r2SCAN with spin–orbit coupling gives IrGa₃ (No. 136) (remark: The undoped crystal's own electrons and holes change the coefficient by 10 μV/K or more up to 10²⁰ per cm³ at 300 K, up to 10²⁰ at 600 K and up to 10²¹ at 900 K, and the second set's often at heavier doping and lower temperature too. Those values, of which some even have their sign reversed, hang on the gap, and on giving electrons and holes the same relaxation time. HSE06 gives these bands no gap) an intrinsic electrical conductivity in the a direction divided by the relaxation time at 300 K of 1.0 ×10¹⁸ per Ω m s, an intrinsic electrical conductivity in the a direction divided by the relaxation time at 600 K of 2.9 ×10¹⁸ per Ω m s, an intrinsic electrical conductivity in the a direction divided by the relaxation time at 900 K of 5.8 ×10¹⁸ per Ω m s, an undoped electrical conductivity over relaxation time along the c axis at 300 K of 1.9 ×10¹⁸ per Ω m s, an undoped electrical conductivity over relaxation time along the c axis at 600 K of 6.2 ×10¹⁸ per Ω m s and an undoped electrical conductivity over relaxation time along the c axis at 900 K of 13 ×10¹⁸ per Ω m s.

r2SCAN with spin–orbit coupling gives Sr₂Zn₂Sb₂O (No. 194) (remark: The undoped crystal's own electrons and holes change the coefficient by 10 μV/K or more up to 10¹⁸ per cm³ at 900 K, and the second set's often at heavier doping and lower temperature too. Those values hang on the gap, and on giving electrons and holes the same relaxation time. r2SCAN usually makes a gap too narrow. HSE06 gives these bands a gap of 0.94 eV) an intrinsic electrical conductivity in the a direction divided by the relaxation time at 600 K of 0.0073 ×10¹⁸ per Ω m s and an intrinsic electrical conductivity in the a direction divided by the relaxation time at 900 K of 0.13 ×10¹⁸ per Ω m s.

r2SCAN with spin–orbit coupling predicts that Hf2TiNi2Pd2As4 (Pm) (remark: The undoped crystal's own electrons and holes change the coefficient by 10 μV/K or more up to 10²⁰ per cm³ at 300 K, up to 10²¹ at 600 K and up to 10²¹ at 900 K, and the second set's often at heavier doping and lower temperature too. Those values, of which some even have their sign reversed, hang on the overlap, and on giving electrons and holes the same relaxation time. r2SCAN can close a real gap. HSE06 gives these bands no gap) has an intrinsic σ/τ along the most conductive axis at 300 K of 20 ×10¹⁸ per Ω m s, an intrinsic σ/τ along the most conductive axis at 600 K of 25 ×10¹⁸ per Ω m s, an intrinsic σ/τ along the most conductive axis at 900 K of 32 ×10¹⁸ per Ω m s, a σ/τ (no doping, second principal direction, T = 300 K) of 10 ×10¹⁸ per Ω m s, a σ/τ (no doping, second principal direction, T = 600 K) of 14 ×10¹⁸ per Ω m s and a σ/τ (no doping, second principal direction, T = 900 K) of 17 ×10¹⁸ per Ω m s.

r2SCAN with spin–orbit coupling gives AgCuCdSiTe₄ (No. 82) (remark: The undoped crystal's own electrons and holes change the coefficient by 10 μV/K or more up to 10¹⁸ per cm³ at 600 K and up to 10¹⁹ at 900 K, and the second set's often at heavier doping and lower temperature too. Those values, of which some even have their sign reversed, hang on the gap, and on giving electrons and holes the same relaxation time. r2SCAN usually makes a gap too narrow. HSE06 gives these bands a gap of 0.96 eV) an undoped electrical conductivity over relaxation time at 300 K of 5.8e-05 ×10¹⁸ per Ω m s, an undoped electrical conductivity over relaxation time at 600 K of 0.023 ×10¹⁸ per Ω m s and an undoped electrical conductivity over relaxation time at 900 K of 0.23 ×10¹⁸ per Ω m s.

HSE06 with spin–orbit coupling predicts that Cu₂CdGeSe₂S₂ (No. 5) has an intrinsic σ/τ along the most conductive axis at 600 K of 4.5e-05 ×10¹⁸ per Ω m s, an intrinsic σ/τ along the most conductive axis at 900 K of 0.0041 ×10¹⁸ per Ω m s, a σ/τ (no doping, second principal direction, T = 600 K) of 3.8e-05 ×10¹⁸ per Ω m s, a σ/τ (no doping, second principal direction, T = 900 K) of 0.0037 ×10¹⁸ per Ω m s, a smallest principal value of intrinsic σ/τ at 600 K of 3.5e-05 ×10¹⁸ per Ω m s and a smallest principal value of intrinsic σ/τ at 900 K of 0.0035 ×10¹⁸ per Ω m s.

r2SCAN with spin–orbit coupling gives KTlO₂ (No. 166) (remark: The undoped crystal's own electrons and holes change the coefficient by 10 μV/K or more up to 10¹⁸ per cm³ at 900 K, and the second set's often at heavier doping and lower temperature too. Those values hang on the gap, and on giving electrons and holes the same relaxation time. r2SCAN usually makes a gap too narrow. HSE06 gives these bands a gap of 2.04 eV) an intrinsic electrical conductivity in the a direction divided by the relaxation time at 900 K of 0.0072 ×10¹⁸ per Ω m s and an undoped electrical conductivity over relaxation time along the c axis at 900 K of 0.0049 ×10¹⁸ per Ω m s.

r2SCAN with spin–orbit coupling gives SrAgScTe₃ (No. 11) (remark: The undoped crystal's own electrons and holes change the coefficient by 10 μV/K or more up to 10¹⁸ per cm³ at 600 K and up to 10¹⁹ at 900 K, and the second set's often at heavier doping and lower temperature too. Those values hang on the gap, and on giving electrons and holes the same relaxation time. r2SCAN usually makes a gap too narrow. HSE06 gives these bands a gap of 0.81 eV) an intrinsic σ/τ along the most conductive axis at 300 K of 0.00039 ×10¹⁸ per Ω m s, an intrinsic σ/τ along the most conductive axis at 600 K of 0.080 ×10¹⁸ per Ω m s, an intrinsic σ/τ along the most conductive axis at 900 K of 0.59 ×10¹⁸ per Ω m s, a σ/τ (no doping, second principal direction, T = 300 K) of 0.00023 ×10¹⁸ per Ω m s, a σ/τ (no doping, second principal direction, T = 600 K) of 0.050 ×10¹⁸ per Ω m s and a σ/τ (no doping, second principal direction, T = 900 K) of 0.38 ×10¹⁸ per Ω m s.

HSE06 with spin–orbit coupling predicts that Zr₃Pd₄As₄ (No. 6) has an intrinsic σ/τ along the most conductive axis at 300 K of 34 ×10¹⁸ per Ω m s, an intrinsic σ/τ along the most conductive axis at 600 K of 35 ×10¹⁸ per Ω m s, an intrinsic σ/τ along the most conductive axis at 900 K of 37 ×10¹⁸ per Ω m s, a σ/τ (no doping, second principal direction, T = 300 K) of 33 ×10¹⁸ per Ω m s, a σ/τ (no doping, second principal direction, T = 600 K) of 34 ×10¹⁸ per Ω m s and a σ/τ (no doping, second principal direction, T = 900 K) of 35 ×10¹⁸ per Ω m s.

r2SCAN with spin–orbit coupling gives SrPt4As6 (C2/c) (remark: The undoped crystal's own electrons and holes change the coefficient by 10 μV/K or more up to 10¹⁹ per cm³ at 600 K and up to 10²⁰ at 900 K, and the second set's often at heavier doping and lower temperature too. Those values, of which some even have their sign reversed, hang on the gap, and on giving electrons and holes the same relaxation time. r2SCAN usually makes a gap too narrow. HSE06 gives these bands a gap of 0.49 eV) an undoped electrical conductivity over relaxation time at 300 K of 0.0046 ×10¹⁸ per Ω m s, an undoped electrical conductivity over relaxation time at 600 K of 0.32 ×10¹⁸ per Ω m s and an undoped electrical conductivity over relaxation time at 900 K of 1.7 ×10¹⁸ per Ω m s.

r2SCAN with spin–orbit coupling predicts that CsSb₂S₄ (No. 2) has an intrinsic σ/τ along the most conductive axis at 900 K of 0.0019 ×10¹⁸ per Ω m s, a σ/τ (no doping, second principal direction, T = 900 K) of 0.00060 ×10¹⁸ per Ω m s and a smallest principal value of intrinsic σ/τ at 900 K of 0.00032 ×10¹⁸ per Ω m s.

HSE06 with spin–orbit coupling predicts that niobium(IV) oxide (No. 88) has an intrinsic electrical conductivity in the a direction divided by the relaxation time at 900 K of 0.0090 ×10¹⁸ per Ω m s and an undoped electrical conductivity over relaxation time along the c axis at 900 K of 0.0065 ×10¹⁸ per Ω m s.

r2SCAN with spin–orbit coupling predicts that dirhodium trisulfide (No. 60) (remark: The undoped crystal's own electrons and holes change the coefficient by 10 μV/K or more up to 10¹⁹ per cm³ at 600 K and up to 10²⁰ at 900 K, and the second set's often at heavier doping and lower temperature too. Those values hang on the gap, and on giving electrons and holes the same relaxation time. r2SCAN usually makes a gap too narrow) has an undoped electrical conductivity over relaxation time at 300 K of 0.00035 ×10¹⁸ per Ω m s, an undoped electrical conductivity over relaxation time at 600 K of 0.079 ×10¹⁸ per Ω m s and an undoped electrical conductivity over relaxation time at 900 K of 0.67 ×10¹⁸ per Ω m s.